Computed values

Hg₂CdSe₃ (space group No. 44) by r²SCAN+rVV10 → total magnetic moment per atom 0.00 Bohr magnetons per atom
CaPtGa2O5 (space group P2/m) by r2SCAN → total magnetic moment per atom 0.00 Bohr magnetons per atom
NiTa2O6 (space group P42/mnm) by vdW-DF3-opt2 (remark: in its own antiferromagnetic order) → total magnetic moment per atom 0.00 Bohr magnetons per atom
Y2Mn17C3 (space group R3) by r2SCAN → total magnetic moment per atom 0.09 Bohr magnetons per atom